DFT results

Within r²SCAN+rVV10, SnCeLi₂Cl₈ [P1̄] is found to have an electron density of states mass of 37 m_e, an effective density of conduction states at 300 K of 5.7e+21 per cm³, a distance to the next conduction band of 0.12 eV, a hole mass of 4.2 m_e, a hole density of states mass of 6.6 m_e and an effective density of valence states at 300 K of 4.2e+20 per cm³. CoS [P4/m] was studied in r2SCAN, where its electron density of states mass equals 9.3 m_e, its effective density of conduction states at 300 K equals 7.1e+20 per cm³, its distance to the next conduction band of its spin equals 0.00 eV, its hole mass equals 14 m_e, its hole density of states mass equals 15 m_e and its effective density of valence states at 300 K equals 1.5e+21 per cm³. Within r2SCAN, Ba₃B₆O₁₁F₂ [P2₁] is found to have an electron density of states mass of 0.69 m_e, an effective density of conduction states at 300 K of 1.4e+19 per cm³, a distance to the next conduction band of 0.33 eV, a hole mass of 21 m_e, a hole density of states mass of 12 m_e and an effective density of valence states at 300 K of 1.1e+21 per cm³. Within r²SCAN+rVV10, Al₂MgTe₄ [I4̄2m] is found to have an electron density of states mass of 0.69 m_e, an effective density of conduction states at 300 K of 1.4e+19 per cm³, a distance to the next conduction band of 0.17 eV, a hole mass of 0.68 m_e, a hole density of states mass of 3.5 m_e and an effective density of valence states at 300 K of 1.7e+20 per cm³. Al₃InP₄ [P4̄3m] was studied in r2SCAN, where its electron density of states mass equals 1.2 m_e, its effective density of conduction states at 300 K equals 3.3e+19 per cm³, its distance to the next conduction band equals 0.00 eV, its hole mass equals 0.65 m_e, its hole density of states mass equals 2.8 m_e and its effective density of valence states at 300 K equals 1.2e+20 per cm³. Within r2SCAN, Y₃SbO₇ [Cmcm] is found to have an electron density of states mass of 0.58 m_e, an effective density of conduction states at 300 K of 1.1e+19 per cm³, a distance to the next conduction band of 1.36 eV, a hole mass of 1.6 m_e, a hole density of states mass of 1.9 m_e and an effective density of valence states at 300 K of 6.3e+19 per cm³. Within r²SCAN+rVV10, UY₃Rb₄Se₈ [R3̄m] is found to have an electron density of states mass of 0.74 m_e, an effective density of conduction states at 300 K of 1.6e+19 per cm³, a distance to the next conduction band of its spin of 0.00 eV, a distance to the conduction bottom of the other spin of 0.12 eV, a hole mass of 1.7 m_e and a hole density of states mass of 2.2 m_e. Within r²SCAN+rVV10, GaInAg₂Se₄ [I4̄] is found to have an electron density of states mass of 0.086 m_e, an effective density of conduction states at 300 K of 6.3e+17 per cm³, a distance to the next conduction band of 2.06 eV, a hole mass of 0.62 m_e, a hole density of states mass of 0.78 m_e and an effective density of valence states at 300 K of 1.7e+19 per cm³. Within r2SCAN, Ir₂Ba₅O₉ [P321] is found to have an electron density of states mass of 8.3 m_e, an effective density of conduction states at 300 K of 6e+20 per cm³, a distance to the next conduction band of 0.09 eV, a hole mass of 7.4 m_e, a hole density of states mass of 8.9 m_e and an effective density of valence states at 300 K of 6.6e+20 per cm³. AgNiRhF6 [P42nm] was studied in r²SCAN+U, where its electron density of states mass equals 11 m_e, its effective density of conduction states at 300 K equals 9.8e+20 per cm³, its distance to the next conduction band of its spin equals 0.00 eV, its hole mass equals 31 m_e, its hole density of states mass equals 26 m_e and its effective density of valence states at 300 K equals 3.3e+21 per cm³. UCuNaTe₃ [Cmcm] was studied in r²SCAN+rVV10, where its electron density of states mass equals 2.6 m_e, its effective density of conduction states at 300 K equals 1.1e+20 per cm³, its distance to the next conduction band of its spin equals 0.13 eV, its hole mass equals 2.4 m_e, its hole density of states mass equals 6.0 m_e and its effective density of valence states at 300 K equals 3.6e+20 per cm³. InBa₂SbTe₅ [Pnma] was studied in r²SCAN+rVV10, where its electron density of states mass equals 0.24 m_e, its effective density of conduction states at 300 K equals 2.9e+18 per cm³, its distance to the next conduction band equals 0.14 eV, its hole mass equals 0.58 m_e, its hole density of states mass equals 1.5 m_e and its effective density of valence states at 300 K equals 4.6e+19 per cm³.